Simulation summary

Crystal	Space group	Case	Theory	Remark	Result
Ga2SeTe2	Imm2	+2.25% [100] uniaxial strain, lateral dimensions fixed	DFT (PBEsol)	doubtful	orientationally averaged effective hole mass (harmonic average) 0.291 m_e
lead titanium oxide Pb2Ti3O8	C2/m	titanium self-interstitial	r²SCAN+rVV10 with HSE06 band edges	further charges may be stable	full width at half maximum of the emission band at 300 K for hole capture at charge +3 0.54 eV
AlB3As4	R3m	at 5 GPa	DFT (r2SCAN)	-	average volume per atom 15.2 Å^3/atom
hafnium nickel germanide Hf2NiGe	P2_1/m	-	DFT (r2SCAN)	-	average volume per atom 17.3 Å^3/atom
KNa2AsO4	I-42m	-	PET-OMAD-S (machine-learned potential)	-	bulk elastic modulus 41 GPa
AgLi2PS4	I-42m	sheared by +4.5% between the [100] and [001] axes	DFT (PBEsol)	-	lowest optical phonon frequency at Γ (imaginary shown as negative) 50.29 1/cm
strontium rhodium iridium oxide SrRhIrO6	P312	-	DFT (r2SCAN)	-	first-neighbor distance r(Ir–O) 1.93 Å; first-neighbor distance r(Rh–O) 1.97 Å; first-neighbor distance r(Sr–O) 2.52 Å
rubidium lithium copper bromide Rb3LiCu2Br8	C2/m	-	r²SCAN+U+rVV10	-	first-neighbor distance r(Cu–Br) 2.31 Å; first-neighbor distance r(Li–Br) 2.56 Å; first-neighbor distance r(Rb–Br) 3.32 Å
barium silver bismuth telluride BaAgBiTe3	P2_1/m	-	PET-MAD-S 1.6 (machine-learned potential)	-	formation energy per atom -0.85 eV per atom
Ga7AlAs8	F-43m	at 600 K	DFT (r2SCAN)	-	median phonon mean free path for heat conduction 140 nm; median velocity of the phonons responsible for heat conduction 2.6 km/s; median τph (heat carriers) 46 ps
titanium platinum silicide TiPtSi	F-43m	-	r²SCAN + spin-orbit coupling	The undoped crystal's own electrons and holes change the coefficient by 10 μV/K or more up to 10¹⁹ per cm³ at 900 K, and the second set's often at heavier doping and lower temperature too. Those values hang on the gap, and on giving electrons and holes the same relaxation time. HSE06 gives these bands a gap of 1.55 eV	Seebeck coefficient α at 600 K without doping -355 μV K⁻¹; Seebeck coefficient α at 900 K without doping -223 μV K⁻¹
HfTi3O8	Ia-3	-	hybrid DFT (HSE06)	-	formation energy per atom -3.09 eV per atom